PET-MAD-S 1.6+D3(BJ) (machine-learned potential) run on orthorhombic SnAl₂O₅ (Cmcm) finished: volume of the unit cell = 348.2 Å³, number of formula units Z = 4, volume per atom = 10.88 Å³